r²SCAN predicts that Mn₄SeS₃ (space group P4̄3m, no. 215) has a magnetic moment of 0.00 μB/atom.

HSE gives K₂BaO₂ (space group Cc, no. 9) a magnetic moment of 0.00 μB/atom.

HSE gives Pb₃Hf₂O₇ (space group Fmm2, no. 42) a magnetic moment of 0.00 μB/atom.

r²SCAN predicts that Na₃Zr₂Sn₂N₅ (space group P3m1, no. 156) has a magnetic moment of 0.00 μB/atom.

r²SCAN gives La₃Mg₂NbO₉ (space group P3̄m1, no. 164) a magnetic moment of 0.00 μB/atom.

r²SCAN gives Li₂NbSbO₆ (space group C2, no. 5) a magnetic moment of 0.00 μB/atom.

r²SCAN+rVV10 predicts that Ba2S3 (space group I41md) has a magnetic moment of 0.00 μB/atom.

GGA-PBEsol predicts that CaAcN₃ (space group Cm, no. 8) has a magnetic moment of 0.00 μB/atom.

GGA-PBE gives Ti₅GeSi₂ (space group Cmcm, no. 63) a magnetic moment of 0.00 μB/atom.

r²SCAN gives NaScP2Se6 (space group P2/c) a magnetic moment of 0.00 μB/atom.

r²SCAN gives SrHfO3 (space group Pnma) a magnetic moment of 0.00 μB/atom.

r²SCAN gives LiMoF₄ (space group Cmmm, no. 65) a magnetic moment of 0.00 μB/atom.

r²SCAN predicts that K4Si5 (space group I4) has a magnetic moment of 0.00 μB/atom.

GGA-PBE gives VPtS₄ (space group C2/m, no. 12) a magnetic moment of 0.19 μB/atom.

vdW-DF-cx predicts that ReO2F (space group Imma) has a magnetic moment of 0.00 μB/atom.

r²SCAN gives CsCo₂O₄ (space group I4̄, no. 82) a magnetic moment of 0.14 μB/atom.